Calculated properties

formula & symmetry & method & volume of the conventional unit cell [Å³] & number of formula units Z & volume per atom [Å³] \\
\hline
Al$_2$In$_2$BP$_5$ & Cm, #8 & DFT-PBEsol & 401.7 & 2 & 20.09 \\